Computed values

According to r2SCAN, Sr2ZnSeO6 in R-3 has a ΔHf of -2.0 eV per atom.

At the r2SCAN level, Sc4Mg5Pd2 in P2/m shows a principal EFG component Vzz at the Pd site of 9.35 ×10²¹ V/m², an EFG asymmetry parameter η at the Pd site of 0.31, a Pd quadrupolar coupling magnitude of 149 MHz and a highest pure quadrupole resonance frequency of palladium of 44.0 MHz.

At the r2SCAN level, the (100) surface plane of D03-ordered Fe3Co (FeCo termination above 2 Fe) shows a workfunction of 3.7 eV.

At the r2SCAN+rVV10 level, YO(NO3) in Pcca shows a computed monolayer energy gap of 3.51 eV and a computed smallest direct gap of the isolated layer of 3.55 eV.

At the r2SCAN+rVV10 level, Na2ZrTeSe2 in C2/m shows a Zr 4d PDOS per atom integrated over occupied states of 2.6, a Te 5s PDOS per atom integrated over occupied states of 1.8, a Te 5s-band center vs. VBM (occupied states) of -10.28 eV, a Te 5p PDOS per atom integrated over occupied states of 4.9, a Te 5p-band center vs. VBM (occupied states) of -1.70 eV and a Se 4p PDOS per atom integrated over occupied states of 4.8.

According to r2SCAN+rVV10, ordered YTe0.8S0.2 in I4/mmm has a modulus of rigidity (G) of 33.8 GPa, a Young's modulus of 86.6 GPa, a Poisson ratio of 0.28, a density of 5.97 g/cm^3, a bulk modulus of elasticity of 64.4 GPa and a universal elastic anisotropy (AU) of 1.4.

At the r2SCAN level, Ta3Pt4C in Pm shows a computed Eg of 0.0 eV.

At the r2SCAN level, strontium yttrate in Pnma shows an ε∞ of 3.86, a vibrational part of the static dielectric constant of 14.9, a refractive index of 1.96, a Δn of 0.048, a sub-gap reflectivity R of 0.106 and an αe of 11.9 Å³ per formula unit.

According to r2SCAN+rVV10 with dielectric-dependent hybrid r2SCAN band edges, the tetragonal InGaSb2(112) [zincblende (110)]/cubic indium arsenide (110) heterojunction, coincidence cell 2 (remark: not checked against measurements) has a valence band discontinuity ΔEv (positive if higher in InGaSb2) of 0.69 eV and a conduction band discontinuity ΔEc (positive if higher in InGaSb2) of 0.46 eV.

According to r2SCAN, filled skutterudite ThOs4As12 (T = 600 K) has a lattice thermal conductivity κ_pure of isotopically pure material of 2.8 W m⁻¹ K⁻¹, a volumetric specific heat at constant volume of 2.20 MJ/(m³ K) and a 100 × F_cubic/F_harmonic at classical thermal displacements of 18.

According to r2SCAN, Sc3NiZn2 in P4/mmm has an Eliashberg coupling constant λ of 0.47, a proportion of the total e-ph coupling strength λ carried by the three lowest-lying branches of 47 %, a critical temperature for superconductivity of 0.65 K, a superconducting Tc from anisotropic theory of 0.74 K, a McMillan superconducting critical temperature of 0.78 K and an Allen–Dynes Tc of 0.80 K.

According to r2SCAN, CaLaPdGe2 in C2/m has an intensity reflection coefficient at 450 nm of 42 %, an intensity reflection coefficient at 550 nm of 41 %, an intensity reflection coefficient at 633 nm of 45 % and an intensity reflection coefficient at 650 nm of 46 %.

At the MACE-MPA-0 (machine-learned potential) level, Li2UO4 in Cmmm (remark: doubtful: it relaxed to a cell whose proportions differ from the given one's by over 8%) shows a ΔHf of -2.8 eV per atom. In the lab, Li2UO4 (Pnma) shows a formation enthalpy of -1968.2 kJ/mol (298.15 K, weighted average of two calorimetric cycles, solution calorimetry).

At the r2SCAN+U level, KGdCu2F8 in I422 shows a maximum local spin magnetic moment μ_spin within a sphere of 6.88 μB.

According to r2SCAN+rVV10 shifted to the HSE06 gap, Tl2BrCl in P4/mmm has a n∞ of 2.15, an ε∞ of 4.62, a n(589 nm) of 2.27, a birefringence in the long-wavelength limit of 0.002, a double refraction for 589 nm light of 0.004 and a direct absorption onset at α = 1 μm⁻¹ of 2.88 eV.

According to r2SCAN, zirconium nitride fluoride in P21/c has an aa component of the lattice thermal conductivity tensor at 300 K (BTE with r2SCAN force constants) of 4.59 W m⁻¹ K⁻¹, a phonon thermal conductivity along b at 300 K from r²SCAN Boltzmann transport calculations of 7.47 W m⁻¹ K⁻¹, a lattice thermal conductivity along [001] at 300 K obtained by solving the BTE with r2SCAN force constants of 9.11 W m⁻¹ K⁻¹, a phonon mean free path at 50% cumulative lattice thermal conductivity at 300 K (BTE, r2SCAN) of 9.3 nm, an isotopically pure average lattice thermal conductivity at 300 K (r2SCAN, BTE) of 7.13 W m⁻¹ K⁻¹ and a Γ_4ph/Γ_total of heat-carrying phonons at 300 K (r2SCAN, BTE) of 6.9 %.

According to r2SCAN+SOC, HfAgGa in P-6m2 has a ΔHf of -0.3 eV per atom.

According to HSE06+D3, tetragonal BiOCl in P4/nmm has a net magnetic moment μ of 0.0 μB/atom.

According to PET-OMat-S (machine-learned potential), Ca4Cu4SbAs3 in I4mm (pressure: 20 GPa) has a volume of 17 Å3/atom.

According to r2SCAN with spin–orbit coupling, half-Heusler NbIrSn (remark: The undoped crystal's own electrons and holes change the coefficient by 10 μV/K or more up to 10¹⁸ per cm³ at 600 K and up to 10¹⁹ at 900 K, and the second set's often at heavier doping and lower temperature too. Those values, of which some even have their sign reversed, hang on the gap, and on giving electrons and holes the same relaxation time. HSE06 gives these bands a gap of 1.24 eV) has a ni at 600 K of 4.4e+16 per cm³ and a ni at 900 K of 1.3e+18 per cm³.

According to r2SCAN with HSE06 band edges, a Ba vacancy defect in BaMgAsF in P4/nmm (under the most favorable growth conditions for the defect) (remark: further charges may be stable) has a ΔHf (EF = E_VBM + Eg/2) of 2.30 eV.

At the HSE06 level, WC-type ruthenium monoboride (biaxially strained by +3.6% in the (11-20) plane) shows a volume of 10 Å3/atom.

According to r2SCAN, Ti5Si2As in I4/mcm has a g(EF) of 0.85 per eV per atom.

At the r2SCAN+D4 level, Te on the Sb site in Ba4SbBiO in I4mm (on 1 of 5 sublattice sites) (remark: doubtful: it includes the strain energy of another functional's geometry) shows a substitutional energy of -0.6 eV.

At the HSE06 level, Hg on the Au site in Sr2Pt3AuSi4 in P-4m2 (on 1 of 4 sublattice sites) shows a N(E) within ~0.4 eV of EF of 0.329 states/eV per atom.

At the r2SCAN+rVV10 shifted to the HSE06 gap level, C12H8CdN10S2 in Aea2 shows a direct absorption onset at α = 1 μm⁻¹ of 3.58 eV, a computed onset–gap separation (E_onset − E_gap) of 0.33 eV, a direct absorption onset at α = 10 μm⁻¹ of 4.78 eV, a direct contribution to the absorption coefficient at 589 nm of 0.00 per μm and an ideal PCE at 0.5 μm absorber thickness (direct transitions only) of 1.1 %.

According to r2SCAN+U shifted to the HSE06 gap, Ac2NbVO6 in R-3 has a no(589 nm) of 2.72 and a real part of the refractive index for E ∥ c at 589 nm of 2.56.

At the r2SCAN+rVV10 level, Cs4IrH6 in R-3c shows a L* of 23, a redness (a*) of -3, a yellowness (b*) of -12 and a colour coordinate C* (CIELAB) of 12.

At the r2SCAN level, Ag2CuF6 in P21/c shows an rms vibrational amplitude of Ag in the a direction at 298 K of 0.110 angstrom, a square root of the b-axis mean-square displacement of Ag at 298 K of 0.107 angstrom, an rms thermal displacement of Ag atoms parallel to c at 298 K of 0.097 angstrom, an rms vibrational amplitude of Cu in the a direction at 298 K of 0.102 angstrom, a square root of the b-axis mean-square displacement of Cu at 298 K of 0.098 angstrom and an rms thermal displacement of Cu atoms parallel to c at 298 K of 0.091 angstrom.

According to r2SCAN, the (11-20) surface plane of Be3B2O3N2 in R3m has a VBM depth below vacuum of 5.2 eV.

According to PBEsol, the (001) surface of Pt5Ni7 in C2/m (5.5 Å film) has a workfunction of 5.2 eV.

According to r2SCAN, CsLiCd3O4 in Cm has a density of 6.25 g/cm^3, a ΔE vs. competing phases of 15 meV atom⁻¹ and a cohesive energy Ec of 3.23 eV per atom.